## La10Os2I15 in P-1
r²SCAN+rVV10 results
unit cell volume: 1093 Å³
number of atoms in the cell: 27

## PdCuRbTe₅ in P2₁/m, monoclinic
r2SCAN results
unit cell volume: 521.6 Å³
number of formula units Z: 2
volume per atom: 32.60 Å³

## Be₄Rh₃ in I4/mmm, tetragonal
r2SCAN results
unit cell volume: 143.4 Å³
number of formula units Z: 2
volume per atom: 10.24 Å³

## A-type Sc₂O₃
PET-OMAD-S (machine-learned potential) results
unit cell volume (Z = 1): 54.11 Å³

## VTaW₂C₄ in R-3m, rhombohedral
HSE06 results
unit cell volume (hexagonal axes, Z = 3): 241.3 Å³

## Pb3ZrTiSnO9 in Pm
LDA results
unit cell volume: 197.2 Å³
number of atoms in the cell: 15

## Zn2SSe in R3m
PBEsol results
unit cell volume (hexagonal axes): 249.5 Å³
number of formula units Z: 3

## MnNb₈ in I4/mmm, tetragonal
r2SCAN results
unit cell volume (18 atoms): 308.8 Å³
volume per atom: 17.16 Å³

## Co4Fe5Ge3O16 in C2
r2SCAN results
unit cell volume: 577.4 Å³
number of formula units Z: 2

## Ni₃PdGeSi in P3m1, trigonal
r2SCAN results
unit cell volume: 71.92 Å³
number of atoms in the cell: 6

## Rh₃Fe₂Nb in P4/mmm, tetragonal
r2SCAN results
unit cell volume (Z = 8): 654.7 Å³

## Ba₃SiO in Pm-3m, cubic
r²SCAN+rVV10 results
unit cell volume (Z = 1): 151.9 Å³

## SnCaF₆ in Fm-3m, cubic
PBE results
unit cell volume: 620.2 Å³
number of atoms in the cell: 32

## CuAg₄Na₁₉Ge₈Se₂₈ in P1, triclinic
HSEsol results
unit cell volume: 1503 Å³
number of atoms in the cell: 60
volume per atom: 25.05 Å³

## Bi3SbSe4Te2 in Cm
HSE06+D3(BJ) results
unit cell volume (Z = 2): 568.1 Å³
volume per atom: 28.40 Å³

## Cu₂BeGeSe₄ in I-4, tetragonal
r2SCAN results
unit cell volume: 324.4 Å³
number of formula units Z: 2

## orthorhombic EuF₃
r²SCAN+rVV10 results
unit cell volume (Z = 4): 201.0 Å³
volume per atom: 12.56 Å³

## Al4AsSb3 in Pmm2
PET-MAD-S 1.6 (machine-learned potential) results
unit cell volume (8 atoms): 222.3 Å³

## cubic InN
PET-MAD-S 1.6 (machine-learned potential) results
unit cell volume: 124.7 Å³
number of atoms in the cell: 8

## cabriite (SnCuPd₂)
PET-MAD-S 1.6 (machine-learned potential) results
unit cell volume (Z = 4): 247.9 Å³

## monoclinic SnK₂Cl₆
PBEsol results
unit cell volume: 499.2 Å³
number of atoms in the cell: 18

## Co₆H in C2/m, monoclinic
r2SCAN results
unit cell volume: 135.1 Å³
number of atoms in the cell: 14

## V₃Li₂O₅ in P-1, triclinic
r²SCAN+U results
unit cell volume (Z = 2): 180.4 Å³

## B19 IrMo
r2SCAN results
unit cell volume (Z = 2): 58.92 Å³